Task: estimate the DFT-PBEsol result for theta-tantalum nitride [P-6m2, No. 187] (+2.25% [1-100] uniaxial strain) (remark: without LO-TO splitting).
Answer: highest Γ-point phonon frequency 545 cm^-1

Task: estimate the DFT-r2SCAN result for cubic Au3Cu [Pm-3m, No. 221] (+2% strain along the [001] axis, no transverse cell relaxation) (remark: without LO-TO splitting).
Answer: highest Γ-point phonon frequency 150 cm^-1

Task: estimate the PET-OMAD-S (machine-learned potential) result for tetragonal In2PSb [P-4m2, No. 115] (remark: without LO-TO splitting).
Answer: highest Γ-point phonon frequency 281 cm^-1

Q: What does DFT-PBEsol give for L12 LuAl3 [Pm-3m, No. 221] (remark: without LO-TO splitting)?
A: The highest Γ-point phonon frequency is 291 cm^-1.

Q: What does MACE-MPA-0 (machine-learned potential) give for tetragonal BaCu2O2 [I4/mmm, No. 139] (remark: without LO-TO splitting)?
A: The highest Γ-point phonon frequency is 354 cm^-1.

Task: estimate the PET-OMat-S (machine-learned potential) result for trigonal CaSn2Sb2 [P-3m1, No. 164] (remark: without LO-TO splitting).
Answer: highest Γ-point phonon frequency 115 cm^-1

Task: estimate the PET-OMAD-S (machine-learned potential) result for CuAu-I GaAlAs2 (remark: without LO-TO splitting).
Answer: highest Γ-point phonon frequency 358 cm^-1

Q: What does DFT-r2SCAN give for cubic TiNi2Pt [Fm-3m, No. 225] (remark: without LO-TO splitting)?
A: The highest Γ-point phonon frequency is 203 cm^-1.

Q: What does DFT-r2SCAN give for Na11Te4F3 [I4mm] (remark: without LO-TO splitting)?
A: The highest Γ-point phonon frequency is 328 cm^-1.

Task: estimate the PET-MAD-S 1.6 (machine-learned potential) result for hexagonal TaV2N3 [P-6m2, No. 187] (remark: without LO-TO splitting).
Answer: highest Γ-point phonon frequency 672 cm^-1

Q: What does DFT-PBEsol give for rock-salt SrTe [Fm-3m] (remark: without LO-TO splitting)?
A: The highest Γ-point phonon frequency is 119 cm^-1.

Q: What does EAM (force field) give for orthorhombic TiPt2 [Cmmm, No. 65] (remark: without LO-TO splitting)?
A: The highest Γ-point phonon frequency is 260 cm^-1.